Formula	Space group	Method	Result
AgCrTiS4	P2/m	r2SCAN	minimum titanium–sulfur bond distance d_min 2.36 Å; minimum chromium–sulfur bond distance d_min 2.40 Å; minimum silver–sulfur bond distance d_min 2.67 Å
Fe1 Pt1 W2	P4/mmm, No. 123	r2SCAN	minimum iron–platinum bond distance d_min 2.67 Å; NN W–W separation 2.67 Å
Bi3 Ti7	C2/m, No. 12	r2SCAN	minimum titanium–bismuth bond distance d_min 2.87 Å; NN Ti–Ti separation 2.87 Å
double perovskite Ba2YSbO6	-	r2SCAN	minimum antimony–oxygen bond distance d_min 1.99 Å; minimum yttrium–oxygen bond distance d_min 2.23 Å; minimum barium–oxygen bond distance d_min 2.98 Å
MgIrSn2	Cmcm	r2SCAN	minimum iridium–tin bond distance d_min 2.73 Å; minimum magnesium–iridium bond distance d_min 2.82 Å
Li2RuO3	C2/m	r2SCAN	minimum ruthenium–oxygen bond distance d_min 1.97 Å; minimum lithium–oxygen bond distance d_min 1.99 Å
Mg2 Sr2 Zn3	C2/m, No. 12	r2SCAN	NN Zn–Zn separation 2.62 Å; minimum magnesium–zinc bond distance d_min 2.71 Å; minimum strontium–zinc bond distance d_min 3.28 Å
Co3 Si1 Zr3	C2/m, No. 12	r2SCAN	minimum cobalt–silicon bond distance d_min 2.30 Å; minimum zirconium–cobalt bond distance d_min 2.63 Å